crystal	space group	method	unit cell volume [Å³]	number of atoms in the cell
NaAsS2	P21/c	revTPSS	380.8	16